Computed values

r2SCAN+rVV10 gives RbIrH₂Cl₈ (space group P-1) a Cl 3p electron count per atom (filled states) of 5.3 and a mean energy of the filled chlorine 3p states measured from the valence band edge of -2.29 eV.